Computed values

- Sr₃PbO₄ in Pm3̄m, cubic: PBEsol hole mass (harmonic mean over directions) 0.159 m_e, shear modulus (Hill average) 53.97 GPa, Young's modulus (Hill average) 136.4 GPa, elastic constant C11 183.3 GPa, elastic constant C12 52.54 GPa
- NbPdAl in I4mm: PBEsol resistivity times mean free path, ρλ (mean over directions) 16.71 10⁻¹⁶ Ω m², resistivity times mean free path, ρλ (in the basal plane) 13.89 10⁻¹⁶ Ω m², resistivity times mean free path, ρλ (along c) 28.16 10⁻¹⁶ Ω m², Poisson's ratio (Hill average) 0.297, longitudinal speed of sound in a polycrystal 5.989 km/s, transverse speed of sound in a polycrystal 3.218 km/s
- TbRh₃C in Pm3̄m, cubic: r2SCAN field gradient Vzz (Tb) 0.00 ×10²¹ V/m², field gradient Vzz (Rh) 0.27 ×10²¹ V/m², field gradient's asymmetry (Rh) 0.00, field gradient Vzz (C) 0.00 ×10²¹ V/m²
- CdInPS in R3m, rhombohedral, neutral missing indium atom, In-rich: r2SCAN+rVV10 unrelaxed formation energy 5.04 eV, change of net moment 1 μB
- In₂GaF₅ in I4mm, tetragonal, -1% uniaxial strain along [110]: r2SCAN+rVV10 (remark: without LO-TO splitting) highest zone-center phonon frequency 588 cm-1
- BaNi₂S₄ in P2₁/m, monoclinic: r2SCAN mean on site force constant (Ba) 62 N/m, mean on site force constant (Ni) 191 N/m, mean on site force constant (S) 159 N/m
- C₃HClS₃ in P2₁/c, monoclinic: DD-r2SCANH calculated smallest direct gap 4.071 eV
- V2MoO8 in C2/m: r2SCAN bulk modulus 169 GPa
- RbBePO₄ in Pna2₁, orthorhombic: r2SCAN formation energy -2.7 eV/atom
- Cu2MgGeS2Te2 in Fmm2: r2SCAN volume 23 Å³/atom
- GaAl₂As₃ in Cc, monoclinic, missing gallium atom: r2SCAN with HSE06 band edges zero phonon line (hole capture at charge -3) 1.28 eV, relaxation energy (hole capture at charge -3) 0.10 eV, emission peak if radiative (hole capture at charge -3) 1.18 eV, emission width at 300 K (hole capture at charge -3) 0.17 eV
- Ca₂LuSbO₆ in R3̄, rhombohedral: r2SCAN shifted to the HSE06 gap refractive index at long wavelengths 1.87, electronic permittivity 3.49, refractive index at 589 nm 1.90, birefringence at long wavelengths 0.029, birefringence at 589 nm 0.030, Abbe number 49
- B₆O in R3̄m, rhombohedral, B 1s core level: HSE06 binding energy from the valence band top 187.21 eV
- Zn2SnSe4 in I-42m: r2SCAN+rVV10 bulk modulus 40 GPa
- BaAu₂Bi₂ in P4/nmm, tetragonal: r2SCAN+rVV10 absorption of a small sphere in water (400 to 700 nm) 17 μm²/μm³, absorption of a small sphere in water (700 to 1350 nm) 5.9 μm²/μm³
- TaS₂(0001) (P6₃/mmc) on CuPN₂(100) (I4̄2d): r2SCAN+rVV10 (remark: this method failed a lab check: work of separation) work of separation 0.788 J/m²
- EuNi₂Ge₂ in I4/mmm, tetragonal: r2SCAN nearest neighbours (Ni–Ge) 2.35 Å, nearest neighbours (Eu–Ge) 3.20 Å
- FeCoNi₂ in P4/mmm, tetragonal: LDA lowest optical phonon at the zone centre (negative if imaginary) 208.6 cm⁻¹
- RbAgSnBi₂ in I4/mmm, tetragonal: r2SCAN net magnetic moment 0.0 μB/atom
- Rh₂InSi in P4/mmm, tetragonal: r2SCAN unscreened plasma energy of free electrons 5.24 eV, least unscreened plasma energy over polarisations 4.83 eV, lowest plasmon 18.76 eV, sunlight absorbed by an opaque piece 47 %, daylight through a 10 nm film 26 %, width of hyperbolic range 0.00 eV
- Zr₆N in P3̄1m, trigonal: r2SCAN bulk modulus 111 GPa
- CaBi₂TeO₈ in Cmmm, orthorhombic: r2SCAN elastic constant (C44) 50.9 GPa, elastic constant (C55) 46.9 GPa, elastic constant (C66) 26.1 GPa
- WPtRh in I4mm, tetragonal: r2SCAN (remark: doubtful) electron-phonon coupling constant λ 0.489
- Ni2IBr3 in P-3m1: HSE06 sizes of the largest moments within atomic spheres (Ni) 1.64 μB, sizes of the largest moments within atomic spheres (I) 0.15 μB, sizes of the largest moments within atomic spheres (Br) 0.14 μB